AM05 predicts that Y6CrIn2N3 in C2/m (remark: another spin order may be lower) has a net moment of 4.38 μB/formula unit.
r2SCAN predicts that V5Te8 in C2/m has a magnetic moment of 9.18 μB/formula unit.
r2SCAN+D4 predicts that NbIO6 in P312 has a net magnetic moment of 0.00 μB/formula unit.
r2SCAN predicts that RhCo3Ir2 in Pmm2 (remark: another spin order may be lower) has a total magnetization per formula unit of 6.45 μB.
r2SCAN predicts that VWSe2Te2 in P3m1 (remark: another spin order may be lower) has a total spin moment of 1.0 μB/formula unit.
r2SCAN+rVV10 predicts that MoZn3Hg8Te12 in P1 has a net magnetic moment of 0.00 μB/formula unit.
r2SCAN+rVV10 predicts that Ni5Sr2Si3 in P2_1/m has a total magnetic moment of 0.00 μB per formula unit.
HSE12 predicts that TaNb2Cr2N5 in Imm2 (remark: another spin order may be lower) has a magnetic moment of 4.70 μB/formula unit.
r2SCAN predicts that Y4ZrSi in P-1 has a magnetic moment per formula unit of 0.00 μB.
r2SCAN predicts that HgCoMn6O12 in R-3 (remark: another spin order may be lower) has a net magnetic moment of 25.48 μB/formula unit.
r2SCAN gives RhCaH2 in P4/mmm a total magnetic moment per formula unit of 0.00 μB.
r2SCAN+U predicts that YAcPuO6 in P-31c has a total spin moment of 2.00 μB per formula unit.
r2SCAN predicts that Sr2RuSnO6 in P4/mmm (remark: doubtful; another spin order may be lower) has a total spin moment per formula unit of 2.03 μB.
r2SCAN gives La2Sb in I4/mmm a net moment per formula unit of 0.86 μB.
r2SCAN predicts that pyrite rhenium dinitride has a total magnetic moment of 0.00 μB/formula unit.
r2SCAN+U predicts that Li6VCl8 in Fm-3m has a magnetic moment per formula unit of 0.00 μB.
PBE gives Co2NiSi6 in P-3m1 a total magnetic moment of 0.00 μB/formula unit.
PBEsol predicts that ZnAu2Mn in Fm-3m has a total spin moment per formula unit of 3.89 μB.
r2SCAN gives LiCs3Si4As4Te4 in R3m a net magnetic moment of 0.00 μB per formula unit.
PBEsol predicts that Al2FeLa3O9 in P4/mmm (remark: another spin order may be lower) has a total magnetic moment of 2.33 μB per formula unit.
rSCAN predicts that FeLi2Te2 in P-4m2 (remark: not the ground state) has a total magnetic moment of 4.0 μB per formula unit.
r2SCAN+rVV10 gives Bi4Al4Sc in P-3m1 a total spin moment of 0.00 μB/formula unit.
r2SCAN gives PbGe2O5 in C2/c a total magnetic moment per formula unit of 0.00 μB.
r2SCAN+U gives MoZnO2 in R-3m a magnetic moment per formula unit of 0.00 μB.